1. (C8H14N2)Br2 [#2]: r2SCAN+rVV10 energy above the convex hull 109 meV per atom, cohesive energy E_c 4.36 eV per atom, ρ 1.96 g/cc
2. NaCaAlCl6 [P312]: r2SCAN+rVV10 energy above the convex hull 45 meV per atom, cohesive energy E_c 3.88 eV per atom, ρ 2.29 g/cc